DFT results

Fe<sub>7</sub>Ge<sub>4</sub> (space group Cmcm, no. 63) by r²SCAN -> volume of the conventional unit cell (Z = 4) 566.7 Å³, volume per atom 12.88 Å³
wurtzite copper hydride by SevenNet-0 (machine-learned potential) -> unit cell volume 32.16 Å³, number of formula units Z 2
YbGa<sub>2</sub>Al<sub>2</sub> (space group I4/mmm, no. 139) by r2SCAN-L -> unit cell volume 191.2 Å³, number of atoms in the cell 10
AlBNSb (space group Pmm2) by PBEsol -> volume of the unit cell (4 atoms) 57.49 Å³
BaY<sub>2</sub>MnS<sub>5</sub> (space group I4/mcm, no. 140) by r²SCAN -> unit cell volume 813.6 Å³, number of atoms in the cell 36
AgCu<sub>2</sub>VSe<sub>4</sub> (space group P-42m, no. 111) by r2SCAN+SOC -> unit cell volume (Z = 1) 191.6 Å³
BaMo<sub>6</sub>Te<sub>6</sub> (space group P-6, no. 174) by r2SCAN+rVV10 -> cell volume V 355.0 Å³, number of formula units Z 1, volume per atom 27.31 Å³
MgLa<sub>2</sub>Al (space group Fm-3m, no. 225) by SG4 -> conventional cell volume (Z = 4) 445.1 Å³, volume per atom 27.82 Å³